Computed values

At the HSE06 level, H3O8P2Rb3 in C2/m shows a computed E_g of 6.92 eV. At the vdW-DF level, GaIr3La2Si4 in P-4m2 (1.5 GPa) shows a computed E_g of 0.00 eV. At the HSE06 level, glauberite sodium calcium sulfate shows a computed E_g of 7.61 eV. At the HSE06 level, mercury(II) metavanadate (HgV2O6) in C2/m shows a computed E_g of 3.16 eV. According to HSE06, Li2ZrS3 in C2/m has a computed E_g of 2.28 eV. At the HSE06 level, yttrium sesquiselenide (Y2Se3) in Fddd shows a computed E_g of 2.07 eV. According to r²SCAN, ordered HgSn0.5Si0.5P2 in Ama2 has a computed E_g of 0.00 eV. At the GW (G0W0@r2SCAN) level, ZnCoF6 in R-3 shows a computed E_g of 2.66 eV. At the r²SCAN level, Al3Ba2 in Immm shows a computed E_g of 0.00 eV. At the DD-r2SCANH level, Mg2BeHgZn2Te6 in C2 (+4.5% shear strain between [100] and [010]) shows a computed E_g of 2.24 eV. At the HSE06 level, NaO3Pa in P4/nmm shows a computed E_g of 3.82 eV. At the HSE06 level, Cs2LiCmAt6 in Fm-3m shows a computed E_g of 3.50 eV. According to HSE06, Cs2PbO3 in Cmcm has a computed E_g of 2.88 eV. At the HSE06 level, ordered Mg0.5Zn0.25Hg0.25S in P-42m shows a computed E_g of 2.75 eV. According to HSE06, Na2HgSnCl6 in R3 has a computed E_g of 2.58 eV. According to r²SCAN, Mg2Mn3TiS8 in C2/m has a computed E_g of 0.00 eV. According to r²SCAN, a GeSc2Te4(100) slab in I-4m2 (slab thickness = 8.7 Å) has a computed E_g of 0.72 eV. According to MS2, HfSe6Sn2 in P-31m has a computed E_g of 0.53 eV. According to HSE06, Ag2AuF6Ga in C2/m has a computed E_g of 2.84 eV. At the vdW-DF-cx level, GaHf3Ni6Zn2 in Immm shows a computed E_g of 0.00 eV. At the HSE06 level, F4SeY2 in R-3m shows a computed E_g of 4.26 eV. At the r²SCAN level, BaO8Sb2Zr in P-3m1 (in the unit cell of BaZrP2O8) shows a computed E_g of 3.39 eV. At the r²SCAN level, Nb2Cr3Si in P63/mmc shows a computed E_g of 0.00 eV. At the HSE06+D3(BJ) level, ordered In2Se2.5S0.5 in Cm (uniaxially strained by +1.2% along [010]) shows a computed E_g of 1.00 eV.